r2SCAN run on D019 MoIr3, (0001) face (remark: on (0001), O next to Mo, H to Ir and Mo) finished: dissociation barrier of adsorbed H2O (r2SCAN) = 0.71 eV, transition-state energy ETS for dissociative adsorption of H2O (r²SCAN) = -0.102 eV